Zn4Se3S (R3m), holes by HSE06 with spin–orbit coupling -> Seebeck coefficient (1e+18 cm⁻³ doping, 300 K) 435 uV/K, Seebeck coefficient (1e+19 cm⁻³ doping, 300 K) 246 uV/K, Seebeck coefficient (1e+20 cm⁻³ doping, 300 K) 103 uV/K, Seebeck coefficient (1e+21 cm⁻³ doping, 300 K) 40 uV/K
intermetallic Ca2MgIn8 (No. 123) by r²SCAN -> small-sphere absorption in water over the 400–700 nm range 11 μm²/μm³, small-sphere absorption in water over the 700–1350 nm range 2.0 μm²/μm³
intermetallic YNiAl2 (No. 63) by r²SCAN -> pressure dependence ∂ν_i/∂P of the highest-frequency vibration 4.5 cm-1/GPa, Gruneisen parameter of the highest phonon mode 1.18, minimum phonon Gruneisen parameter with a low-frequency cutoff of 50 cm-1 0.64, bulk modulus B 95 GPa
B20 RuSi, temperature: 600 K by r²SCAN -> median MFP of heat-carrying phonons 27 nm, median v_g of heat-carrying phonons 3.5 km/s, median lifetime of heat-carrying phonons 6.9 ps
GeSe2 (No. 43) by r²SCAN with spin–orbit coupling (remark: The holes are so heavy that they may hop rather than move in bands, which the calculation assumes) -> a-axis Seebeck coefficient α_a (undoped, T = 900 K) -860 uV/K, undoped thermopower at 900 K with ∇T along b -860 uV/K, undoped thermopower at 900 K with ∇T along c -838 uV/K
ZrTiO4 (zirconium titanium oxide) (No. 13), Ti_{i} center by DD-RSH-CAM (remark: further charges may be stable) -> (+4/+3) thermodynamic transition level above the valence band edge 3.64 eV, (+4/+3) thermodynamic transition level below the conduction band edge 1.99 eV, (+3/+2) thermodynamic transition level above the valence band edge 4.07 eV, (+3/+2) thermodynamic transition level below the conduction band edge 1.56 eV
triclinic CaGe2O5, Al_{Ge} center, 1a site at x = 0, y = 0, z = 0, growth conditions giving the lowest defect formation energy by r²SCAN with HSE06 band edges (remark: further charges may be stable) -> formation energy at the VBM for charge state +1 2.22 eV, formation energy at the VBM for charge state -1 3.04 eV
Hg2SnF8 (mercury tin fluoride) (No. 12) by r²SCAN -> energy above the convex hull 6 meV/atom, atomisation energy per atom 3.13 eV per atom, D_calc 7.04 g/cm³, formation energy per atom including spin-orbit coupling -2.091 eV per atom
SrMnAsO6 (P312) by r²SCAN+U -> ε″ (interband, 3 eV) 0.98, ε″ (interband, 5 eV) 2.5
Mn(SCN)2(110) surface (No. 12) by r²SCAN+rVV10 -> E_surf 0.2 J m-2
MgP2 (Pna21), on the lattice of HgP2 by GGA-PBEsol -> computed bandgap energy 1.2 eV
Rh2Te (rhodium telluride) (No. 62) by r²SCAN -> L* value 77, colour parameter a* -3, CIELAB b* 1, C* value in CIELAB color space 3